crystal; space group; case; method; result
BeSe(110)/tetragonal BaTiO3(100) interface; -; -; r²SCAN+rVV10 with HSE06 band edges; "valence band offset ΔEv (positive if lower in BaTiO3) 1.56 eV; conduction band offset ΔEc (positive if lower in BaTiO3) 1.61 eV"
NaBaB9O15; R3c; -; r²SCAN; "electron occupation of the 5p subshell per barium atom 6.0; Ba 5p-band center vs. VBM (occupied states) -10.00 eV; electron occupation of the 2p subshell per boron atom 1.1; B 2p-band center vs. VBM (occupied states) -4.74 eV; electron occupation of the 2p subshell per oxygen atom 4.9; O 2p-band center vs. VBM (occupied states) -2.85 eV"
CrSbSe4; P2/m; -; r²SCAN+rVV10; average volume per atom 23.7 A^3/atom
PbB2S4; I422; -; GGA-PBEsol; E_f -0.50 eV atom⁻¹
NaLi2TlCl6; R3; -; r²SCAN shifted to the HSE06 gap; "long-wavelength index of refraction 1.83; electronic part of the relative permittivity (εel) 3.34; n at 589 nm 1.89; double refraction at long wavelengths 0.013; 589 nm birefringence 0.014; Abbe coefficient 18"
Ag2MnF6; P-3; -; r²SCAN+U and HSE06; εs 6.9
USnBr6; P-1; -; r²SCAN+rVV10; "C24 0.4 GPa; C25 -0.2 GPa; C26 -0.1 GPa; C34 -0.1 GPa; C35 -0.4 GPa; C36 0.6 GPa"
Ba2ScSbO6; Fm-3m; +2.25% biaxial strain in the (001) plane; N12; "lowest zone-centre optic mode frequency (negative when imaginary) 85.12 cm^-1; average ε∞ 4.416; orientationally averaged refractive index in the long-wavelength limit 2.101; Δn (ne − no) 0.009"